Calculations on SrAgZn [Imm2] with DFT-r2SCAN yield an unscreened intraband plasma energy of 4.31 eV, a smallest eigenvalue of the unscreened plasma frequency tensor of 3.01 eV, a lowest volume plasmon energy Ep of 8.99 eV, a −Re(ε)/Im(ε) at a wavelength of 633 nm of 0.54, a fraction of incident sunlight absorbed by an opaque specimen of 31 % and a T_vis of a 10 nm film of 28 %.
With DFT-r2SCAN, we obtain for Mg2GaSn2 [Cmc2_1] an unscreened intraband plasma energy of 5.14 eV, a smallest eigenvalue of the unscreened plasma frequency tensor of 3.78 eV, a lowest volume plasmon energy Ep of 13.10 eV, a −Re(ε)/Im(ε) at a wavelength of 633 nm of 1.0, a fraction of incident sunlight absorbed by an opaque specimen of 20 % and a T_vis of a 10 nm film of 11 %.